[r2SCAN] intermetallic LiPrSn2 (Cmcm): average Bader volume of Li = 3.3 Å^3, average Bader volume of Pr = 24.6 Å^3, average Bader volume of Sn = 35.2 Å^3
[revPBE+D3] cubic Tl2O3: formation energy = -0.64 eV/atom [experiment: formation enthalpy = -395 kJ/mol]
[r2SCAN] cubic CsClO4 (F-43m): Froehlich coupling parameter of the electron polaron = 5.47, electron polaron binding energy = 127 meV, electron polaron effective mass = 2.9 mₑ, mean LO phonon frequency ωLO = 21 meV
[r2SCAN with spin–orbit coupling] intermetallic Pd7Cu2 (C2/m): net spin magnetization = 0.09 T